DFT results

PBE run on TiW4 (I4/mmm) finished: mean atomic volume = 16 Å^3/atom
HSE06 run on LiBiHf2O6 (Pmc21) finished: calculated direct band gap = 4.88 eV
r2SCAN+rVV10 run on trigonal Tl2SeO3 (thallium(I) selenite) (P-3) finished: net magnetization = 0.0 μB/atom
PBEsol run on cubic aluminium phosphide, under 1.5 GPa pressure finished: electron band mass = 0.31 mₑ
r2SCAN run on orthorhombic MoI2F6 (Fmm2) finished: optical transmission window width above the lowest-energy plasmon = 0.58 eV, chroma C* = 7, L* colour parameter = 49, CIELAB a* = -7, b* (yellowness/blueness) = 3, plasma energy (minimum over polarisation directions) = 0.19 eV
r2SCAN+rVV10 run on tetragonal SiO2 (silicon dioxide) (P4nc) finished: net magnetization = 0.0 μB/atom
rev-vdW-DF2 run on monoclinic Sb4SSe3Te2 (Cm) (remark: doubtful) finished: electron band mass = 0.27 mₑ
PBEsol run on rock-salt RbBr (Fm-3m), at 1.5 GPa (remark: doubtful) finished: directionally averaged linear coefficient of thermal expansion (CTE) at room temperature = 24.35 ppm/K, macroscopic Grüneisen parameter at room temperature = 1.406; vs lab value: RbBr (Fm-3m) at ambient pressure: linear thermal expansion coefficient 37.6 10⁻⁶/K (300 K), Grüneisen parameter 1.47 (300 K)